Simulation summary

Formula  Space group  System  Functional  Cleavage energy [J/m2]
In3TeSeS  Cm  sheet, 1 layer  PBE+D3(BJ)  0.28
monoclinic SnSSe  C2/m, No. 12  ultrathin sheet, thickness of 2 layers  CHGNet 0.3.0+D3(BJ) (machine-learned potential)  0.41
alpha-GeS  -  ultrathin sheet, 1 layer thick  rev-vdW-DF2  0.51
orthorhombic VOCl  Pmmn, No. 59  ultrathin sheet, thickness of 2 layers  PBE+D3(BJ)  0.27
monoclinic ordered SnS0.5Se0.5  P2_1/m, No. 11  ultrathin sheet, 1 layer thick  PBE+rVV10L  0.47
rhombohedral Bi2Se3  -  ultrathin sheet, thickness of 2 layers  LDA  0.27
rhombohedral ScSbSeTe2  R3m, No. 160  ultrathin sheet, thickness of 3 layers  PBE+D3(BJ)  0.81
rhombohedral TaS2  R-3m, No. 166  ultrathin sheet, thickness of 2 layers  PBE+D3(BJ)  0.62
sudovikovite (PtSe2)  -  ultrathin sheet, thickness of 2 layers  rVV10  0.54
SnBiSbSe4  R3m  sheet, 2 layers  rVV10  0.42
monoclinic ordered Cd0.5Zn0.5Cl2  C2/m, No. 12  ultrathin sheet, thickness of 2 layers  PBEsol+D3(BJ)  0.34
triclinic Re3Se4Cl  P-1, No. 2  ultrathin sheet, thickness of 2 layers  PBE+D3(BJ)  0.45